| Formula | Symmetry | Functional | Result |
|---|---|---|---|
| Ni-Zn-Ga compound Ni3Zn2Ga | P4/mmm, no. 123 | MACE-MPA-0 (machine-learned potential) | unit cell volume 73.31 Å³; number of formula units Z 1 |
| manganese titanium sulfide MnTi2S6 | P-3m1, no. 164 | r²SCAN | volume of the unit cell 179.0 Å³; number of formula units Z 1 |
| Mn2Co3Sn | Cmmm | r²SCAN | cell volume (Z = 2) 152.8 Å³; volume per atom 12.73 Å³ |
| palladium boride Pd2B | R-3m, no. 166 | rev-vdW-DF2 | unit-cell volume (hexagonal axes, 9 atoms) 114.9 Å³ |
| Zr4SiTe2 | I4/mcm, no. 140 | r²SCAN | volume of the unit cell 628.0 Å³; number of formula units Z 4 |
| Rb2Pb3Te5 | C2/m | HISS | conventional cell volume (Z = 2) 815.8 Å³; volume per atom 40.79 Å³ |
| Sn2CdO2Cl2 | C2/m, no. 12 | r²SCAN+rVV10 | unit-cell volume 294.8 Å³; number of formula units Z 2; volume per atom 21.06 Å³ |
| CSi3 | P-6m2 | r²SCAN+SOC | conventional cell volume (8 atoms) 118.5 Å³ |
| cesium copper gold telluride CsCuAu2Te2 | Cccm, no. 66 | r²SCAN | cell volume V 732.5 Å³; number of atoms in the cell 24 |
| Fe2BiO | I41/amd | CHGNet 0.3.0 (machine-learned potential) | cell volume V 286.4 Å³; number of formula units Z 4 |
| silver indium selenide | P3m1, no. 156 | GGA-PBEsol | cell volume 110.2 Å³; number of atoms in the cell 4 |
| SeOH2 | Pca21 | r²SCAN+D3(BJ) | cell volume V 195.1 Å³; number of atoms in the cell 16 |
| ordered Zr0.5Ti0.5Te2 | P-3m1, no. 164 | r²SCAN+rVV10 | unit-cell volume 173.9 Å³; number of atoms in the cell 6 |
| K2LiCoH6 | Fm-3m | r²SCAN | volume of the conventional unit cell (40 atoms) 445.2 Å³; volume per atom 11.13 Å³ |
| thallium chromium sulfide Tl3CrS4 | I-43m, no. 217 | r²SCAN | cell volume V 425.8 Å³; number of atoms in the cell 16 |
| Ca4PSbO | I4mm, no. 107 | MACE-MPA-0 (machine-learned potential) | unit cell volume 343.2 Å³; number of formula units Z 2 |
| Cd-Ir-Ag compound Cd3Ir2Ag | P4/mmm, no. 123 | LAK | unit cell volume (6 atoms) 111.5 Å³; volume per atom 18.58 Å³ |
| palladium vanadium oxide Pd2V8O15 | C2/c, no. 15 | r²SCAN | volume of the conventional unit cell (100 atoms) 1030 Å³ |
| ZnInPTe | R3m, no. 160 | HSE | unit cell volume (hexagonal axes) 327.0 Å³; number of formula units Z 3; volume per atom 27.25 Å³ |
| Cu2CdSiSTeSe2 | Cm, no. 8 | PET-OMat-S (machine-learned potential) | unit cell volume (16 atoms) 373.9 Å³; volume per atom 23.37 Å³ |
| Ti2CN | I41/amd, no. 141 | HISS | unit cell volume 152.4 Å³; number of atoms in the cell 16 |
| ZnGa2Se2S2 | P-42m, no. 111 | SevenNet-l3i5 (machine-learned potential) | cell volume (14 atoms) 323.9 Å³; volume per atom 23.13 Å³ |
| RuIn31P32 | Cmm2 | r²SCAN+rVV10 | unit cell volume (128 atoms) 3229 Å³; volume per atom 25.23 Å³ |
| Hg5S2Se2Te | I-4m2, no. 119 | HSE | conventional cell volume 582.2 Å³; number of formula units Z 2 |